Simulation summary

trigonal Pb2Bi2Te5 [P-3m1, trigonal]; hybrid DFT (HSE06); theoretical energy gap including spin-orbit interaction: 0.00 eV